First-principles data

Compound	Symmetry	Method	Result
MgNiPdF6	P42nm	r²SCAN+U shifted to the HSE06 gap	long-wavelength refractive index 1.56; ion-clamped dielectric constant 2.43; n at 589 nm 1.57; long-wavelength birefringence 0.033; optical anisotropy Δn (589 nm) 0.034; ν_d 49
Pd2BaS3	No. 92	r²SCAN shifted to the HSE06 gap	long-wavelength refractive index 2.74; ion-clamped dielectric constant 7.48; n at 589 nm 3.16; long-wavelength birefringence 0.397; optical anisotropy Δn (589 nm) 0.745; direct absorption onset at α = 1 μm⁻¹ 2.26 eV
ScCm2TaO7	Imma	r²SCAN shifted to the HSE06 gap	long-wavelength refractive index 2.11; ion-clamped dielectric constant 4.43; n at 589 nm 2.15; long-wavelength birefringence 0.046; optical anisotropy Δn (589 nm) 0.051; ν_d 35
quadruple perovskite Ti4Cu3SrO12	-	r²SCAN shifted to the HSE06 gap	long-wavelength refractive index 2.35; ion-clamped dielectric constant 5.54; n at 589 nm 2.46; ν_d 17; direct absorption onset at α = 1 μm⁻¹ 3.56 eV; theoretical optical absorption onset relative to E_g 0.32 eV
Cd2Tl3SbO6	No. 12	r²SCAN shifted to the HSE06 gap	long-wavelength refractive index 2.58; ion-clamped dielectric constant 6.67; n at 589 nm 2.94; long-wavelength birefringence 0.078; optical anisotropy Δn (589 nm) 0.070; direct absorption onset at α = 1 μm⁻¹ 2.21 eV
Ba4SrSn5O15	P4/mmm	r²SCAN shifted to the HSE06 gap	long-wavelength refractive index 1.98; ion-clamped dielectric constant 3.92; n at 589 nm 2.03; long-wavelength birefringence 0.000; optical anisotropy Δn (589 nm) 0.000; ν_d 24
Al2BaGeS6	No. 1	r²SCAN shifted to the HSE06 gap	long-wavelength refractive index 2.22; ion-clamped dielectric constant 4.95; n at 589 nm 2.31; long-wavelength birefringence 0.044; optical anisotropy Δn (589 nm) 0.053; ν_d 20
In2Li2TeS3	No. 5	r²SCAN+rVV10 shifted to the HSE06 gap	long-wavelength refractive index 2.31; ion-clamped dielectric constant 5.33; n at 589 nm 2.46; long-wavelength birefringence 0.039; optical anisotropy Δn (589 nm) 0.047; ν_d 10
CuSe3I	No. 166	r²SCAN+rVV10 shifted to the HSE06 gap	long-wavelength refractive index 2.80; ion-clamped dielectric constant 7.85; n at 589 nm 3.22; long-wavelength birefringence 0.445; optical anisotropy Δn (589 nm) 0.595; direct absorption onset at α = 1 μm⁻¹ 2.36 eV
FrCuPuS3	Cmcm	r²SCAN+rVV10 shifted to the HSE06 gap	long-wavelength refractive index 2.61; ion-clamped dielectric constant 6.79; n at 589 nm 3.42; long-wavelength birefringence 0.635; optical anisotropy Δn (589 nm) 1.957; direct absorption onset at α = 1 μm⁻¹ 1.72 eV
KCmTe4	No. 125	r²SCAN+rVV10 shifted to the HSE06 gap	long-wavelength refractive index 3.13; ion-clamped dielectric constant 9.81; n at 589 nm 3.84; long-wavelength birefringence 0.959; optical anisotropy Δn (589 nm) 1.877; direct absorption onset at α = 1 μm⁻¹ 1.64 eV
BaLi2AsH	No. 63	r²SCAN shifted to the HSE06 gap	long-wavelength refractive index 2.62; ion-clamped dielectric constant 6.87; n at 589 nm 3.02; long-wavelength birefringence 0.218; optical anisotropy Δn (589 nm) 0.300; direct absorption onset at α = 1 μm⁻¹ 2.10 eV
C10H4I2O3	No. 2	r²SCAN+rVV10 shifted to the HSE06 gap	long-wavelength refractive index 2.00; ion-clamped dielectric constant 3.99; n at 589 nm 2.10; long-wavelength birefringence 0.495; optical anisotropy Δn (589 nm) 0.574; ν_d 11
Ac3CeRb3O8	No. 166	r²SCAN shifted to the HSE06 gap+SOC	long-wavelength refractive index 1.79; ion-clamped dielectric constant 3.20; n at 589 nm 1.82; long-wavelength birefringence 0.103; optical anisotropy Δn (589 nm) 0.115; ν_d 35
Y2Rb2Te3S	No. 156	r²SCAN shifted to the HSE06 gap+SOC	long-wavelength refractive index 2.42; ion-clamped dielectric constant 5.85; n at 589 nm 2.71; long-wavelength birefringence 0.126; optical anisotropy Δn (589 nm) 0.260; direct absorption onset at α = 1 μm⁻¹ 2.58 eV
LiTlCeBr6	P-31c	r²SCAN+rVV10 shifted to the HSE06 gap	long-wavelength refractive index 2.07; ion-clamped dielectric constant 4.28; n at 589 nm 2.62; long-wavelength birefringence 0.008; optical anisotropy Δn (589 nm) 0.206; direct absorption onset at α = 1 μm⁻¹ 1.88 eV
V2RbO6H	No. 15	r²SCAN shifted to the HSE06 gap	long-wavelength refractive index 1.77; ion-clamped dielectric constant 3.15; n at 589 nm 1.82; long-wavelength birefringence 0.086; optical anisotropy Δn (589 nm) 0.087; ν_d 23
Ca3FeCl8	C222	r²SCAN+U+rVV10 shifted to the HSE06 gap	long-wavelength refractive index 1.69; ion-clamped dielectric constant 2.85; n at 589 nm 1.71; long-wavelength birefringence 0.020; optical anisotropy Δn (589 nm) 0.022; ν_d 40
TiSiTe6	No. 12	r²SCAN+rVV10 shifted to the HSE06 gap	long-wavelength refractive index 4.86; ion-clamped dielectric constant 23.7; n at 589 nm 3.76; long-wavelength birefringence 2.229; optical anisotropy Δn (589 nm) 1.035; direct absorption onset at α = 1 μm⁻¹ 0.76 eV
Cr5KO8	No. 12	r²SCAN+U shifted to the HSE06 gap	long-wavelength refractive index 2.08; ion-clamped dielectric constant 4.35; n at 589 nm 2.14; long-wavelength birefringence 0.099; optical anisotropy Δn (589 nm) 0.109; ν_d 28
CrP3O9	No. 14	r²SCAN+U shifted to the HSE06 gap	long-wavelength refractive index 1.54; ion-clamped dielectric constant 2.39; n at 589 nm 1.56; long-wavelength birefringence 0.025; optical anisotropy Δn (589 nm) 0.027; ν_d 60
Rb3SF	No. 127	r²SCAN+rVV10 shifted to the HSE06 gap	long-wavelength refractive index 1.77; ion-clamped dielectric constant 3.14; n at 589 nm 1.84; long-wavelength birefringence 0.020; optical anisotropy Δn (589 nm) 0.024; ν_d 15
ScBeRbSe3	No. 63	r²SCAN+rVV10 shifted to the HSE06 gap	long-wavelength refractive index 2.34; ion-clamped dielectric constant 5.50; n at 589 nm 2.52; long-wavelength birefringence 0.179; optical anisotropy Δn (589 nm) 0.304; direct absorption onset at α = 1 μm⁻¹ 2.58 eV
Cs2RbMn2Br7	I4/mmm	r²SCAN+U+rVV10 shifted to the HSE06 gap	long-wavelength refractive index 1.81; ion-clamped dielectric constant 3.28; n at 589 nm 1.85; long-wavelength birefringence 0.001; optical anisotropy Δn (589 nm) 0.002; ν_d 28